First-principles data

Q: What does DFT-PBEsol give for FeCo2Ge2 (Pmma)?
A: The current-weighted average electron MFP ⟨ℓ⟩ at 300 K is 5.2 nm and the current spin polarization (majority spin positive) is 35 %.

Task: estimate the DFT-r2SCAN result for ordered Rb0.25K0.5Na0.25Br (P2/m) (-1.5% biaxial strain parallel to (001)).
Answer: lowest optical phonon frequency at Γ (imaginary shown as negative) 38.52 cm⁻¹, average electronic part of the relative permittivity 2.513 and long-wavelength refractive index n∞ averaged over polarisation directions 1.585

Task: estimate the DFT-r2SCAN result for Zr2NiPt (Amm2).
Answer: density of states at the Fermi energy 0.46 per eV per atom

Task: estimate the DFT-r2SCAN result for ordered Ta1.5Nb0.5Ru (Amm2).
Answer: average volume per atom 16 Å3/atom

Task: estimate the DFT-r2SCAN result for the (111) facet of Hf2MoIr (Fm-3m).
Answer: work function φ 4.1 eV

Task: estimate the r²SCAN+rVV10 result for CsDyGeBr6 (P312).
Answer: average volume per atom 40 Å3/atom

Task: estimate the DFT-r2SCAN result for the (110) facet of Ge3O4 (P42/mbc) (Ge-terminated, with O beneath, from the bulk band edges).
Answer: surface ionization potential 4.9 eV

Task: estimate the DFT-r2SCAN result for Tm(SeO3)Cl (Pnma) (600 K).
Answer: κL along a in a single 100 nm grain 0.61 W m-1 K-1, lattice thermal conductivity along the b axis within a single 100 nm grain 1.7 W m-1 K-1 and lattice thermal conductivity κL of an individual 100 nm crystallite along the c axis 1.1 W m-1 K-1